Calculated properties

Q: What does DFT (r2SCAN) give for BaMgRhZn2 (P4/mmm)?
A: The wavelength of the reflectance dip is 460 nm and the reflectivity at the dip wavelength is 34 %.

Task: estimate the r²SCAN+rVV10 result for I-42d AgAlS2(110) on I-42d MgSiAs2(110) (remark: not checked against measurements).
Answer: valence band step from MgSiAs$_{2}$ to AgAlS$_{2}$ -0.92 eV and conduction band step from MgSiAs$_{2}$ to AgAlS$_{2}$ 0.15 eV

Task: estimate the HSEsol result for rhombohedral LiYbTe$_{2}$ (R$\bar{3}$m) (remark: without LO-TO splitting).
Answer: maximum zone-center phonon frequency (no LO-TO splitting) 221 cm-1

Q: What does DFT (r2SCAN) give for cubic LaMgAgAl (F$\bar{4}$3m)?
A: The La 5d projected DOS at the Fermi level (states/eV per La atom) is 0.68, the La 4f projected DOS at the Fermi level (states/eV per La atom) is 0.090, the Ag 4d projected DOS at the Fermi level (states/eV per Ag atom) is 0.049 and the Al 3p projected DOS at the Fermi level (states/eV per Al atom) is 0.49.